NaLaHfSnO6 in I-4, no. 82 | DFT-r2SCAN | unit cell volume (Z = 2) 260.6 Å³